formula	symmetry	case	functional	remark	result	lab value
KPuSn2Br8	P2/m	-	DFT-HSE06	-	computed minimum direct energy gap 2.78 eV	-
CeNi5Si2	Immm	-	DFT-r2SCAN	-	atomic volume 13.5 A^3/atom	-
ScIr5	Cmmm	-	DFT-r2SCAN	-	resistivity–mean free path product along the worst axis 12.9 ×10⁻¹⁶ Ω m²	-
Ba2ScAlSe5	Cmc21	-	r2SCAN+rVV10 and r2SCAN	-	mean energy of the longitudinal polar phonons 24 meV	-
Sc6C3Se2	C2/m	-	DFT-r2SCAN	-	elastic stiffness constant C11 210 GPa; elastic stiffness constant C12 59.6 GPa; elastic stiffness constant C13 51.1 GPa; elastic stiffness constant C22 214 GPa; elastic stiffness constant C23 51.2 GPa; elastic stiffness constant C33 174 GPa	-
Sc2ZrFe4Ge4	Immm	-	DFT-r2SCAN	-	ΔE_f -0.48 eV atom⁻¹	-
CsCuSb2Cl8	P-1	-	r2SCAN+rVV10	-	Cs 5p electron count per atom (filled states) 6.0; occupied Cs 5p band centre relative to the VBM -7.66 eV; Cu 3d electron count per atom (filled states) 9.8; occupied Cu 3d band centre relative to the VBM -0.33 eV; Sb 5s electron count per atom (filled states) 1.8; occupied Sb 5s band centre relative to the VBM -8.54 eV	-
zinc metatitanate	Pnma	keeping the ZnZrO3 lattice	DFT-PBEsol	doubtful: a control may not isolate what it is meant to, or may not be quite as described	computed electronic band gap 2.16 eV	unstrained ZnTiO3 (R-3): band gap 3.1 eV
(1 0 7)-oriented Ir4GaAl2 surface	I4/mmm	-	DFT-r2SCAN	-	electron work function 5.14 eV	-
scheelite CsRuO4	-	-	DFT-r2SCAN	-	ΔE_f -1.23 eV atom⁻¹	-
a-Si0.89Al0.11O0.205N1.16	-	-	DFT-r2SCAN	a learned potential made the glass	static dielectric constant 8.324	-
LiCuO	I4/mmm	-	r2SCAN+SOC	The undoped crystal's own electrons and holes change the coefficient by 10 μV/K or more up to 10¹⁸ per cm³ at 900 K, and the second set's often at heavier doping and lower temperature too. Those values hang on the gap, and on giving electrons and holes the same relaxation time. r2SCAN usually makes a gap too narrow. HSE06 gives these bands a gap of 2.29 eV	σ_aa/τ at zero doping and T = 900 K 0.0011 ×10¹⁸ per Ω m s; σ_c/τ (undoped, 900 K) 0.0013 ×10¹⁸ per Ω m s	-
HgC2NH2I2	P-1	-	r2SCAN+rVV10	-	band gap pressure coefficient -264 meV/GPa; computed band-gap deformation potential dE_g/d ln V 2.70 eV; computed dE_g^dir/d ln V 1.82 eV; bulk modulus −V(∂P/∂V) 10.2 GPa	-
CoSbTe	Pmn2_1	-	DFT-r2SCAN	-	Co 3d contribution to N(E_F) in states per eV per Co atom 0.40; Sb 5s contribution to N(E_F) in states per eV per Sb atom 0.036; Sb 5p contribution to N(E_F) in states per eV per Sb atom 0.082; Te 5s contribution to N(E_F) in states per eV per Te atom 0.026; Te 5p contribution to N(E_F) in states per eV per Te atom 0.11	-
Tl2Np3SnS8	R3m	-	DFT-HSE06	-	computed electronic band gap 1.70 eV	-
Co2Rh2Pt	C2/m	-	DFT-r2SCAN	-	plasma frequency 4.54 eV; square root of the mean-square Fermi velocity 3.36 ×10⁵ m/s; ρ_0λ product 9.28 ×10⁻¹⁶ Ω m²; lowest free-carrier plasma energy 4.27 eV; largest intraband plasma frequency 4.73 eV; ρλ product along the best axis 8.55 ×10⁻¹⁶ Ω m²	-
Fm-3m Pt(111) on Pm-3m LiTl(111)	-	-	r2SCAN+rVV10	-	separation work 3.17 J/m²; shortest interatomic distance across the interface 2.49 angstrom; contact potential difference 2.62 eV	-
Y8Mg2In	C2/m	-	DFT-r2SCAN	-	resistivity–mean free path product along the worst axis 50.6 ×10⁻¹⁶ Ω m²; transport spin polarisation 4 %	-
CrPt2Pd	P4/mmm	neutral Cr-site vacancy (V_Cr), 32 atoms/cell	DFT-HSE06	-	near-Fermi-level density of states (DOS, window half-width ≈ 0.4 eV) 0.675 states/eV per atom; spin polarisation in the vicinity of the Fermi level 36.98 %; M_tot per cell 17.44 μB; largest local magnetic moment (spin contribution) 3.524 μB	-
FrZnCmSe3	Cmcm	-	r2SCAN+rVV10	-	convex hull distance ΔE_hull 0.0 meV/atom; volumetric mass density 6.84 g/cm³; M_tot 0.00 μB per formula unit; energy of formation including the spin-orbit interaction -1.557 eV atom⁻¹	-
divanadium pentoxide	C2/m	-	DFT-r2SCAN	-	ion-clamped dielectric constant 5.04; ε_0 − ε_∞ 11.0; refraction index 2.25; birefringence δ 0.497; normal-incidence reflectance below the band gap 0.147; high-frequency polarizability α_∞ 12.2 Å³ per formula unit	V2O5 (Pmmn): electronic permittivity 4, refractive index 2.42
(0 1 0)-oriented wurtz-stannite AgCd2GaS4 surface	-	Cd2S2-terminated, with GaS beneath, from the bulk band edges	DFT-HSE06	-	surface ionization potential 6.64 eV	-
1T-titanium disulphide	-	Zr-on-Ti substitution (Zr_Ti), 1/9 substitution	DFT (LDA)	doubtful: it includes the strain energy of another functional's geometry	substitution energy E_sub -0.42 eV	-
SrAg4Sb2	R-3m	-	DFT-r2SCAN	-	ΔE_f -0.36 eV atom⁻¹	-